Simulation summary

formula & symmetry & system & method & peak thermoelectric power factor per relaxation time at 300 K [×10¹⁰ W/(m K² s)] & peak thermoelectric power factor per relaxation time at 600 K [×10¹⁰ W/(m K² s)] & peak thermoelectric power factor per relaxation time at 900 K [×10¹⁰ W/(m K² s)] \\
\hline
KAgSe & No. 129 & electrons in the conduction band & HSE06+SOC & 1.8 & 5.0 & 8.9 \\
silver fluorosulfate (AgSO$_{3}$F) & No. 4 & p-type transport & HSE06+SOC & 9.2 & 12 & 11 \\
LuOBr & P4/nmm & holes & r2SCAN+SOC & 7.9 & 18 & 32 \\
Sr$_{2}$SiS$_{4}$ & No. 11 & electrons in the conduction band & HSE06+SOC & 4.4 & 13 & 27 \\